| compound | symmetry | case | lab value | theory | result |
|---|---|---|---|---|---|
| apatite-type Sr5V3O12Br | - | - | - | r²SCAN | wavenumber ν̃ of the most intense IR line 802 cm-1; intensity of the strongest IR band 6001 km/mol; total infrared intensity 12683 km/mol; highest infrared-active longitudinal optical mode frequency 907 cm-1 |
| hcp Mg | P63/mmc | +1% biaxial strain in the (0001) plane | - | PBEsol | mean magnitude of the group velocity on the Fermi surface 10.28 10⁵ m/s |
| Fe2NbBr8 | C2/m | - | - | r2SCAN+U+rVV10 | magnetization M 0.00 μB/atom |
| hexagonal Kr | P63/mmc | - | Kr (solid, Fm-3m): electron mass 0.5 m_e (from Wannier series of methyl iodide impurity, impurity absorption spectra) | OFR2 | CBM effective mass 0.55 m_e |